DFT results

Q: What does r2SCAN+rVV10 with HSE06 band edges give for a H interstitial (H_i) in Sr2ZnBiP [P21/m, No. 11] (in the growth environment that most promotes this defect)?
A: The defect formation energy of the +1 charge state for EF at the valence band edge is 0.97 eV, the defect formation energy of the 0 charge state for EF at the valence band edge is 0.97 eV and the defect formation energy of the -1 charge state for EF at the valence band edge is 0.98 eV.

Task: estimate the r²SCAN result for Zr4CoIr [I422, No. 97].
Answer: average volume per atom 19.5 Å³/atom

Task: estimate the r²SCAN result for Ba2CuUO6 [I4/mmm].
Answer: shortest Cu–O distance 1.98 Å, shortest U–O distance 2.02 Å and shortest Ba–O distance 2.89 Å

Q: What does r²SCAN give for Ni9AlSi2 [P4/mmm]?
A: The width of the hyperbolic frequency range is 0.00 eV and the average interband dielectric loss factor ε″ over the 800–2500 nm band is 59.

Task: estimate the r2SCAN with HSE06 band edges result for N on As's site in TaRuAs [F-43m] (remark: further charges may be stable).
Answer: zero-phonon energy for hole capture at a centre of charge -1 0.74 eV, reorganisation energy λ for hole capture by a centre of charge -1 0.24 eV, mean phonon energy ħω for hole capture at q = -1 16 meV, lower bound to the Huang-Rhys S factor for hole capture at a centre in charge state -1 14.8, classical hole capture barrier from the configuration coordinate diagram (initial charge -1) 0.27 eV and free-to-bound emission peak (radiative hole capture, initial q = -1) 0.51 eV

Task: estimate the r2SCAN+D3(BJ) result for ordered YClI1.5Br0.5 [P1, No. 1] (with the lattice vectors of Sc2Cl2I3Br).
Answer: lowest Γ-point phonon frequency excluding acoustic modes (imaginary reported as negative) 45.23 cm⁻¹

Task: estimate the r²SCAN result for a neutral missing Cu atom (V_Cu) in K2CuNbSe4 [Fddd, No. 70] (copper-rich environment).
Answer: ΔEf 1.58 eV

Task: estimate the r²SCAN result for Zn3BeSe4 [I-42m, No. 121] (temperature: 300).
Answer: lattice contribution to the thermal conductivity at 300 K, maximized over direction (Boltzmann equation, r2SCAN functional) 15.45 W/(m K), mean κ_lat at 300 K with no phonon–isotope scattering (r2SCAN phonon BTE) 16.21 W/(m K), fractional four-phonon contribution to the inverse lifetime of heat-carrying phonons at 300 K from Boltzmann transport theory at the r2SCAN level 12.9 %, MFP below which phonons contribute 50% of κ_lat at 300 K (r²SCAN, BTE) 159.7 nm, κph,a (300 K, r2SCAN BTE) 15.45 W/(m K) and BTE-calculated b-direction phonon thermal conductivity κph at 300 K in r2SCAN 15.45 W/(m K)